Simulation summary

OFR2 predicts that Mo2C in Pnma has a volume of the conventional unit cell (Z = 4) of 147.9 Å³ and a volume per atom of 12.33 Å³.

PBE gives SnPbLi2 in P4/mmm a unit-cell volume of 86.41 Å³ and a number of formula units Z of 1.

r2SCAN gives SnSi2 in I4_1/amd a volume of the unit cell of 295.1 Å³ and a number of atoms in the cell of 12.

MACE-MPA-0 (machine-learned potential) gives Nb2CGe MAX phase a volume of the unit cell of 115.3 Å³, a number of formula units Z of 2 and a volume per atom of 14.41 Å³.

LDA predicts that In2Sb2SeTe5 in Cm has a cell volume V of 590.4 Å³, a number of atoms in the cell of 20 and a volume per atom of 29.52 Å³.

r2SCAN+rVV10 gives KAlSbH in P3m1 a unit cell volume of 98.40 Å³, a number of atoms in the cell of 4 and a volume per atom of 24.60 Å³.

PET-OMAD-S (machine-learned potential) gives Hg2AgInSe4 in I-42m a cell volume (Z = 2) of 448.8 Å³.

MACE-MPA-0 (machine-learned potential) gives ZrHfO4 in Pmn2_1 a volume of the conventional unit cell of 124.3 Å³ and a number of atoms in the cell of 12.